[LDA] FeW (space group Pm3̄m, #221): net moment per formula unit = 1.62 μB
[GAM] HgFe (space group P4/mmm) (remark: not the ground state; doubtful): net moment per formula unit = 0.00 μB